Calculated properties

CsTaTe3 (space group P63/mmc) by r2SCAN => electronic DOS at the Fermi energy normalised by its emptier-side mean 0.59, average electronic DOS on the emptier side of EF 0.59 per eV per atom
FeCoAs4 (space group P2/m) by r2SCAN => electronic DOS at the Fermi energy normalised by its emptier-side mean 0.34, average electronic DOS on the emptier side of EF 0.35 per eV per atom